Simulation summary

Compound & Space group & Case & Method & Remark & Result & observed \\
\hline
rhombohedral V2WMn2 & R-3m & in the unit cell of V2WMo2 & DFT-r2SCAN & doubtful & net magnetization 0.8 μ_B/atom & - \\
Mg3IrIn & P21/m & - & DFT-r2SCAN & - & compression modulus 75 GPa & - \\
LaRuGe2Si & I4mm & - & DFT-r2SCAN & - & Vzz(Si) -3.97 ×10²¹ V/m²; asymmetry parameter of the electric field gradient at Si 0.00 & - \\
monoclinic K3Co2F7 & C2 & - & r2SCAN+U and HSE06 & - & static dielectric constant 7 & - \\
Tl2Sr3O6 & Pbam & - & DFT-r2SCAN & - & mh* (∥ b) 1.1 m₀; mh* (∥ a) 2.2 m₀; mh* along c 2.8 m₀ & - \\
trigonal ordered WSSe0.5Te0.5 & P3m1 & - & r2SCAN+rVV10 & - & lattice constant a 3.284 angstrom; c 26.25 angstrom & - \\
triclinic Na2TlNbBr8 & P-1 & - & r2SCAN+rVV10 & - & first-neighbor distance r(Nb–Br) 2.51 angstrom; first-neighbor distance r(Na–Br) 2.81 angstrom; first-neighbor distance r(Tl–Br) 3.15 angstrom & - \\
monoclinic Sr2CaRhO6 & P2_1/c & - & DFT-r2SCAN & - & Vzz(Sr) -4.16 ×10²¹ V/m²; asymmetry parameter of the electric field gradient at Sr 0.29; Sr quadrupolar coupling magnitude 30.7 MHz; max. NQR freq. (Sr) 5.08 MHz; Vzz(Ca) -0.36 ×10²¹ V/m²; asymmetry parameter of the electric field gradient at Ca 0.63 & - \\
rhombohedral Ca2BiSbO6 & R3 & 600 K & DFT-r2SCAN & - & size of cubic forces relative to harmonic forces in per cent for classical thermal motion 24; 4ph percentage of the scattering rate of heat-carrying modes 10; percentage contribution of tunneling to thermal conductivity 27 & - \\
tetragonal UPSe & P4/nmm & - & DFT-r2SCAN & - & on-site magnetic moment m_U 2.28 Bohr magnetons; on-site magnetic moment m_P -0.05 Bohr magnetons; on-site magnetic moment m_Se -0.06 Bohr magnetons & ordered moment 1.4 μB (ZrSiS type, for U) \\
tetragonal SrCoIrP2 & I-4m2 & - & DFT-r2SCAN & - & CIELAB lightness L* 70; CIE 1976 a* coordinate 5; CIE 1976 b* coordinate 6; chroma C* 8 & - \\
rhombohedral K3Au3As2 & R-3m & - & DFT-HSE06 & - & computed band gap 1.4 eV & - \\
Ba2CoO4 & P21/c & - & r2SCAN+U & - & n(Ba 5p) per atom summed over filled states 5.9; Ba 5p-band center vs. VBM (occupied states) -10.79 eV; n(Co 3d) per atom summed over filled states 6.7; Co 3d-band center vs. VBM (occupied states) -4.90 eV; n(O 2p) per atom summed over filled states 5.2; O 2p-band center vs. VBM (occupied states) -1.82 eV & - \\
rhombohedral PbLa7GaAl7O24 & R3 & - & DD-RSH-CAM with spin-orbit coupling & - & computed band gap 2.4 eV & - \\
tetragonal SrWO4 & P4/nbm & negative charge carriers (e⁻) & HSE06+SOC & - & Seebeck coefficient (1e+18 cm⁻³ doping, 600 K) -631 uV/K; Seebeck coefficient (1e+19 cm⁻³ doping, 600 K) -434 uV/K; Seebeck coefficient (1e+20 cm⁻³ doping, 600 K) -242 uV/K; Seebeck coefficient (1e+21 cm⁻³ doping, 600 K) -92 uV/K & - \\
trigonal CrCoGa & P-3m1 & - & DFT-r2SCAN & - & largest atomic magnetic moment 3.07 Bohr magnetons; μ0M 0.13 T; magnitude of the spin polarization at the Fermi level 14 %; energy gain of the FM state over the most stable alternative spin configuration -219.2 meV per magnetic atom & - \\
Ce2CoZrS5 & Cmc21 & - & DFT-r2SCAN & - & mean atomic volume 21 Å3/atom & - \\
monoclinic Ca2IrSi & P2_1/m & - & DFT-r2SCAN & - & heat of formation -0.6 eV per atom & - \\
tetragonal ordered LaIr2Sn1.5Ge0.5 & P-4m2 & - & DFT-r2SCAN & - & Ge quadrupolar coupling magnitude 20.0 MHz; max. NQR freq. (Ge) 3.34 MHz & - \\
rhombohedral Cu3Sc5S4 & R-3m & - & DFT-r2SCAN & - & net magnetization 0.0 μ_B/atom & - \\
orthorhombic Ti3VGa2 & Cmmm & - & DFT-r2SCAN & - & CIELAB lightness L* 77; CIE 1976 a* coordinate 3; CIE 1976 b* coordinate -1; chroma C* 3 & - \\
orthorhombic La3Gd5O12 & I2_12_12_1 & 600 K & DFT-r2SCAN & - & median heat-carrier MFP 47 nm; median group velocity of heat-carrying phonons 2.7 km s⁻¹; τ_median of heat-conducting phonons 15 ps & - \\
BaGaPO & P3m1 & - & DFT-r2SCAN & - & E above hull 71 meV per atom; cohesive energy 4.49 eV per atom; volumetric mass density 4.84 g/cm³ & - \\
orthorhombic ScNbCo2Sb2 & Pmn2_1 & - & DFT-r2SCAN & - & E above hull 10 meV per atom; cohesive energy 4.79 eV per atom; volumetric mass density 7.75 g/cm³; E_form (SOC) -0.618 eV per atom & - \\
In2Au3Sb5 & R3m & - & MACE-MPA-0 (machine-learned potential) & - & lowest optical-branch frequency at the BZ center (negative for an imaginary mode) 15.47 cm-1 & - \\
wurtzite CdS & - & interstitial Cd (Cd_i) & DFT-HSE06 & further charges may be stable & zero-phonon line for hole capture in charge state +1 1.90 eV; structural relaxation energy after a defect of charge +1 captures a hole 0.56 eV; average vibrational quantum for hole capture by a center of charge +1 26 meV; lower limit on the Huang–Rhys factor for hole capture by a center of charge +1 21.7; crossing-point barrier for nonradiative multiphonon hole capture by the center in charge state +1 0.82 eV; PL peak position for radiative hole capture by the +1 charge state 1.35 eV & - \\
Ge40Te53S7 glass & - & - & r2SCAN+rVV10 & a learned potential made the glass & constant-volume specific heat (harmonic approximation, 100 K) 0.192 J/(g K); constant-volume specific heat (harmonic approximation, 150 K) 0.220 J/(g K); constant-volume specific heat (harmonic approximation, 200 K) 0.232 J/(g K); constant-volume specific heat (harmonic approximation, 250 K) 0.239 J/(g K); constant-volume specific heat (harmonic approximation, 300 K) 0.243 J/(g K); constant-volume specific heat (harmonic approximation, 400 K) 0.247 J/(g K) & - \\
rhombohedral ordered Ga0.75Al0.25N(11-20) surface & R3m & 4.7 Å thick layer & optB88-vdW & - & E_vac − E_CBM 4.2 eV & - \\
hexagonal Hf4InGeC2 & P-6m2 & - & DFT-r2SCAN & - & volume-normalized absorption cross section of a small nanosphere in water (400–700 nm) 16 μm²/μm³; volume-normalized absorption cross section of a small nanosphere in water (700–1350 nm) 5.3 μm²/μm³ & - \\
monoclinic Cd6SSe3Te2 & Pm & neutral vacancy on the Cd sublattice (V_Cd) (site 5 of 6), calculated in a cell of 24 atoms & DFT-r2SCAN & - & avg. 1NN radial relaxation around the defect (+ outward, − inward) -0.132 angstrom; largest atomic shift in the host crystal 0.191 angstrom & - \\
monoclinic BiS2 & C2/m & 300 K & r2SCAN+rVV10 & - & v_median of heat carriers along the axis of largest κ 1.3 km s⁻¹; median lifetime of the phonons responsible for heat conduction along the easiest heat-flow direction 8.6 ps & - \\
CaO2 & - & (001)-oriented film, ~14 Å thick, outermost Ca replaced by Mg & DFT-r2SCAN & - & VBM depth below vacuum 5.3 eV & - \\